DFT results

1. TiCu2Al in P4mm: WC density of states within about 0.2 eV of the Fermi level 0.634 states/eV per atom, mean Fermi velocity 3.630 10⁵ m/s
2. orthorhombic Cu$_2$Pd$_3$MoH in Pmm2: DFT-r2SCAN net magnetic moment 0.00 μB/atom
3. rhombohedral Na$_2$Ge$_2$AsP in R3m: DFT-PBE calculated least direct gap 0.82 eV
4. cubic potassium bismuthide, P = 1.5 GPa: DFT-r2SCAN mean electron effective mass 0.13 m_e
5. rhombohedral GaBAsSb in R3m, (0001) plane strained biaxially by +2.4%, remaining dimensions unchanged: MACE-MPA-0 (machine-learned potential) lowest optical phonon at the zone centre (negative if imaginary) 71.15 cm⁻¹
6. cubic YB$_6$ (yttrium hexaboride) in Pm-3m, P = 10 GPa: AM05 density of states within about 0.2 eV of the Fermi level 0.115 states/eV per atom
7. cubic Ir$_2$HfLiH$_6$ in Fm-3m: DFT-r2SCAN bulk modulus 163 GPa
8. triclinic Fe$_4$Br$_2$Cl$_{13}$ in P-1: r2SCAN+rVV10 net magnetic moment 0.00 μB/atom
9. tetragonal CuCo$_2$O$_4$ (copper cobaltite) in I4$_1$/amd: DFT-r2SCAN largest atomic moment 0.52 μB, magnetisation 0.00 T, lead of parallel spins over the best other order -9 meV per magnetic atom
10. orthorhombic InNi$_2$Sb in Pmn2$_1$: DFT-PBEsol (remark: doubtful: it relaxed to a cell whose proportions differ from the given one's by over 8%) volume 16.2 Å³/atom
11. BiCdO2Cl in P21/m: r2SCAN+rVV10 density 6.97 g/cm³, energy above competing phases -7 meV/atom, cohesive energy 3.61 eV/atom
12. monoclinic NbLaS$_4$ in Cm: revTPSS (remark: doubtful: it includes the strain energy of another functional's geometry) formation energy -1.12 eV/atom
13. hexagonal Rh$_6$SrAs$_4$ in P-6m2: DFT-r2SCAN density 9.57 g/cm³, energy above competing phases 15 meV/atom, cohesive energy 4.85 eV/atom, states at Fermi level 0.48 per eV per atom
14. TiWRuC in P-6m2: PET-OMAD-S (machine-learned potential) lowest optical phonon at the zone centre (negative if imaginary) 44.46 cm⁻¹
15. orthorhombic HfGeO$_4$ (hafnium germanate) in Cmcm: DFT-PBE density 6.46 g/cm³, energy above competing phases 108 meV/atom, cohesive energy 6.20 eV/atom
16. trigonal PbAu$_3$AcRa in P3m1: PBEsol with the coupling to phonons Sommerfeld coefficient γ 8.96 mJ/(mol K²)
17. Tl2Hg2ZnSe4 in C2/c: r2SCAN+rVV10 static dielectric constant 21.0
18. BaTiSe3 in P63/mmc: DFT-r2SCAN density 5.34 g/cm³, energy above competing phases 13 meV/atom, cohesive energy 4.61 eV/atom, states at Fermi level 0.19 per eV per atom
19. trigonal Au$_2$LaLiP$_2$ in P-3m1: DFT-r2SCAN net magnetic moment 0.00 μB/atom
20. hexagonal Os$_3$ReYb$_2$ in P6$_3$/mmc: DFT-PBEsol density 17.70 g/cm³, states at Fermi level 1.50 per eV per atom
21. CoFeO2(OH)2 in Pm: r2SCAN+rVV10 largest atomic moment 3.73 μB, magnetisation 0.00 T, lead of parallel spins over the best other order -89 meV per magnetic atom
22. tetragonal HfTiCN in P4/mmm: DFT-PBEsol bulk modulus 272 GPa
23. hexagonal RuAl (ruthenium aluminide) in P6$_3$/mmc, with the lattice vectors of AgAl: DFT-PBEsol density of states within about 0.2 eV of the Fermi level 1.188 states/eV per atom, mean Fermi velocity 3.178 10⁵ m/s
24. trigonal InAg$_2$Au in P3m1: DFT-PBEsol density of states within about 0.2 eV of the Fermi level 0.211 states/eV per atom, shear modulus (Hill average) 25.49 GPa, Young's modulus (Hill average) 70.82 GPa, elastic constant C11 133.8 GPa, elastic constant C12 93.81 GPa, elastic constant C13 87.38 GPa
25. Nb2ZnC in P63/mmc: phonons alone in PBEsol, at 300 K mean free path of electrons at 300 K 6.4 nm
26. Hf2Cu2In in P4/mbm: DFT-r2SCAN net magnetic moment 0.00 μB/atom
27. orthorhombic Tl$_2$Au in Pnma: DFT-r2SCAN formation energy -0.03 eV/atom
28. tetragonal MgSn$_3$O$_4$ in P4mm: PBE+D3(BJ) formation energy -1.59 eV/atom
29. monoclinic ThSr$_2$K$_2$O$_5$ in C2/m: DFT-r2SCAN net magnetic moment 0.00 μB/atom
30. trigonal MoTiTaP$_3$ in P3m1: DFT-PBEsol (remark: without LO-TO splitting) highest zone-center phonon frequency 412 cm-1
31. tetragonal Sm$_2$O$_2$Te in I4/mmm: DFT-r2SCAN (remark: 4f levels left out) calculated least direct gap 2.67 eV
32. triclinic PdK$_3$O$_3$ in P-1: DFT-r2SCAN formation energy -1.18 eV/atom